AgZnAsO4 (space group I-4) by r2SCAN+D3(BJ)-ATM -> cell volume V (Z = 2) 199.6 Å³, volume per atom 14.26 Å³
AgBaO3Y (space group P21/m) by DFT-r2SCAN -> volume of the unit cell 222.5 Å³, number of formula units Z 2